First-principles data

Crystal & Symmetry & Functional & Result \\
\hline
V$_4$GaSnC$_2$ & P-6m2, hexagonal & PBEsol & unit-cell volume 98.52 Å³; number of formula units Z 1 \\
cubic Ca2Sn & Fm-3m & HSE06 & unit-cell volume 433.0 Å³; number of atoms in the cell 12 \\
V$_3$Mo$_5$ & Im-3m, cubic & r²SCAN & unit-cell volume (16 atoms) 235.4 Å³ \\
Pb$_3$SnS$_4$ & C2/m, monoclinic & PET-OMat-S (machine-learned potential) & unit-cell volume (Z = 2) 424.3 Å³ \\
InGa$_3$As$_3$Sb & Cm, monoclinic & LDA & unit-cell volume 403.4 Å³; number of formula units Z 2 \\
Ba$_3$Sb$_2$P$_4$ & P-1, triclinic & r²SCAN & unit-cell volume (36 atoms) 1097 Å³ \\
rock-salt BaS & Fm-3m & r²SCAN & unit-cell volume (8 atoms) 268.5 Å³ \\
TiTaSi$_4$ & C2/m, monoclinic & PBEsol & unit-cell volume 343.2 Å³; number of atoms in the cell 24 \\
Zr2Tl2B & P-3m1 & r²SCAN & unit-cell volume (5 atoms) 105.5 Å³ \\
Mg3Hf2Zr4In3 & P-1 & PET-OMAD-S (machine-learned potential) & unit-cell volume 251.0 Å³; number of formula units Z 1 \\
ScSbO$_4$ & P2$_1$/c, monoclinic & r²SCAN & unit-cell volume 141.9 Å³; number of formula units Z 2 \\
Sr$_2$PbZrO$_6$ & Fm-3m, cubic & SevenNet-0 (machine-learned potential) & unit-cell volume (40 atoms) 609.6 Å³; volume per atom 15.24 Å³ \\
MgPb$_3$Sn$_2$Te$_6$ & C2/m, monoclinic & r2SCAN+rVV10 & unit-cell volume (Z = 2) 768.6 Å³; volume per atom 32.03 Å³ \\
MgLi$_2$SnS$_4$ & I-42m, tetragonal & HSE06 & unit-cell volume (16 atoms) 352.1 Å³; volume per atom 22.01 Å³ \\
Hg$_4$S$_3$Te & Cm, monoclinic & PBE & unit-cell volume 472.8 Å³; number of atoms in the cell 16 \\
InAl$_2$NAs$_2$ & P3m1, trigonal & vdW-DF3-opt2 & unit-cell volume 122.6 Å³; number of atoms in the cell 6 \\
AgCuIn2 & P4mm & rev-vdW-DF2 & unit-cell volume (4 atoms) 79.85 Å³ \\
Zr$_3$Mn$_3$BeAs$_2$ & P-62m, hexagonal & r²SCAN & unit-cell volume (Z = 1) 145.1 Å³ \\
CaP & P-62m, hexagonal & r²SCAN & unit-cell volume 290.1 Å³; number of formula units Z 6 \\
Ba$_3$O$_2$ & I4$_1$md, tetragonal & MACE-MPA-0 (machine-learned potential) & unit-cell volume 777.3 Å³; number of atoms in the cell 20 \\
YSc$_4$Ir$_5$ & P4/mmm, tetragonal & r2SCAN+rVV10 & unit-cell volume (Z = 1) 170.0 Å³; volume per atom 17.00 Å³ \\
ReNi$_7$ & P-6m2, hexagonal & MS-B86bl & unit-cell volume (8 atoms) 87.09 Å³ \\
Pb$_2$TeBr$_2$ & P-3m1, trigonal & r2SCAN+rVV10 & unit-cell volume (Z = 1) 173.8 Å³ \\
Cu2ZnSnSe4 & I-42m & PBE+D3 & unit-cell volume 373.8 Å³; number of atoms in the cell 16; volume per atom 23.36 Å³ \\